Calculated properties

crystal  space group  measured  method  remark  result
orthorhombic PrCaSi3  Cmcm  -  r2SCAN  -  density 4.02 g cm⁻³; E_hull (compound itself excluded from the hull) 23 meV per atom; density of states at the Fermi level 0.45 per eV per atom
SnPbGe2Te6  P312  -  r2SCAN+rVV10  -  density 6.153 g cm⁻³; average nearest-neighbour interatomic distance 2.659 Å; cell parameter a 7.231 Å; c lattice constant 7.371 Å; average distance from Sn to its 6 nearest neighbors 3.009 Å; average distance from Pb to its 6 nearest neighbors 3.222 Å
AlSc2Zr  P4/mmm  -  r2SCAN  -  density 3.978 g cm⁻³; average nearest-neighbour interatomic distance 3.022 Å; cell parameter a 3.272 Å; c lattice constant 8.114 Å; ⟨d⟩ from the Al site to its 12 NNs 3.066 Å
orthorhombic Al3InAg4K8As8  P222  -  r2SCAN+rVV10  -  density 4.23 g cm⁻³; E_coh 2.98 eV/atom
melt-quenched amorphous In0.53Sn0.32Al0.15O1.66  -  -  r2SCAN+rVV10  a learned potential made the glass  density 6.360 g cm⁻³; Young's modulus (Y) 118.857 GPa; average cation CN 5.584; average bond length 2.083 Å; ΔE_form -1.979 eV/atom
trigonal ZnBe2Li3As3  P3m1  -  r2SCAN  -  density 3.96 g cm⁻³; E_hull (compound itself excluded from the hull) 57 meV per atom; E_coh 3.03 eV/atom
monoclinic NiPt3Fe2  C2/m  -  PBEsol  -  density 15.76 g cm⁻³; average nearest-neighbour interatomic distance 2.620 Å; cell parameter a 8.236 Å; length of lattice vector b 3.810 Å; c lattice constant 5.281 Å; ∠(a, c) of the conventional cell 106.1 degrees
tetragonal MnU6  I4/mcm  density = 17.4 g/cm³ (theoretical density)  r2SCAN  -  density 18 g cm⁻³
SrCaSn  Pnma  -  r2SCAN  -  density 3.90 g cm⁻³; E_hull (compound itself excluded from the hull) -36 meV per atom; E_coh 3.18 eV/atom
Ca2Ag2F7  C2/m  -  r2SCAN  -  density 4.35 g cm⁻³
melt-quenched amorphous Si0.62Y0.22B0.16O1.81  -  -  r2SCAN+rVV10  a learned potential made the glass  density 2.941 g cm⁻³; Young's modulus (Y) 67.4 GPa; average cation CN 4.34; average bond length 1.815 Å; ΔE_form -3.08 eV/atom
olivine-type Mn2SiS4  Pnma  Mn2SiS4 (phase not stated): density = 3.11 g/cm³ (orthorhombic)  r2SCAN+rVV10  -  density 3.26 g cm⁻³; E_hull (compound itself excluded from the hull) -23 meV per atom; E_coh 4.41 eV/atom
cubic CsRuC3N3  Fm-3m  -  r2SCAN+rVV10  -  density 3.72 g cm⁻³; E_hull (compound itself excluded from the hull) -46 meV per atom; E_coh 5.88 eV/atom
triclinic In4SrBaO8  P1  -  PBEsol  -  density 6.110 g cm⁻³; average nearest-neighbour interatomic distance 2.157 Å; cell parameter a 5.669 Å; length of lattice vector b 5.737 Å; c lattice constant 7.768 Å; ⟨d⟩ from the In site to its 4 NNs 2.121 Å
anti-Ruddlesden-Popper Sr4Sb2O  -  -  r2SCAN+rVV10  -  density 4.78 g cm⁻³; E_hull (compound itself excluded from the hull) -77 meV per atom; E_coh 4.15 eV/atom
Hg2TeS  R3m  -  r2SCAN+rVV10  -  density 7.75 g cm⁻³